Fe₂LiF₆ (P3, no. 143)
functional: r2SCAN+U
unit cell volume: 307.5 Å³
number of formula units Z: 3
volume per atom: 11.39 Å³

ZnCs₂GeCl₆ (Fm3̄m, no. 225)
functional: HSE06
unit cell volume: 1107 Å³
number of atoms in the cell: 40

Pd3Tl2Se2 (R-3m)
functional: HSE06
unit cell volume (hexagonal axes): 445.3 Å³
number of atoms in the cell: 21

Al₂GaAs₂P (Cm, no. 8)
functional: PET-MAD-S 1.6+D3(BJ) (machine-learned potential)
unit cell volume: 260.7 Å³
number of formula units Z: 2

Sn₃Hf₆SiO₂₀ (P2/c, no. 13)
functional: HSE06
unit cell volume: 694.8 Å³
number of formula units Z: 2
volume per atom: 11.58 Å³

Ti₂WHfSi₄ (Pmm2, no. 25)
functional: HISS
unit cell volume: 121.6 Å³
number of formula units Z: 1

Ti₂Hf₂Te₅SSe₂ (P1, no. 1)
functional: r2SCAN+D3(BJ)
unit cell volume: 325.1 Å³
number of atoms in the cell: 12

CuNaSe (P4/nmm, no. 129)
functional: r2SCAN
unit cell volume: 112.1 Å³
number of formula units Z: 2

PbSi₄C₃Ge₂ (Cm, no. 8)
functional: HSE12
unit cell volume: 302.9 Å³
number of atoms in the cell: 20

HgSn₂Pb₂S₅ (Cm, no. 8)
functional: MACE-MPA-0 (machine-learned potential)
unit cell volume (Z = 2): 529.5 Å³

Sn2CGe (Cm)
functional: PBEsol
unit cell volume (Z = 4): 342.3 Å³

SnInAgTa (Pmmm, no. 47)
functional: OFR2
unit cell volume (4 atoms): 77.28 Å³